Calculated properties

DFT (r2SCAN) run on a-Si–O (33.3 at.% Si and 66.7 at.% O), indium-on-silicon substitution (InSi), average over substitution sites, Fermi energy at Ev, relative to tetragonal indium and elemental silicon (remark: the same calculation in HSE06 failed its lab check; a learned potential made the glass) finished: formation energy for q = 0 = 7.49 eV, formation energy for q = -1 = 8.65 eV, formation energy for q = -2 = 15.40 eV
hybrid DFT (HSE06) run on amorphous HfAl2O5, H on O's site, mean over sites, Fermi level at the valence band's top, against H2 molecules and O2 molecules (remark: this method failed its lab check; a learned potential made the glass; the carrier often lies away from the defect) finished: formation energy for q = 0 = 6.10 eV, formation energy for q = -1 = 10.92 eV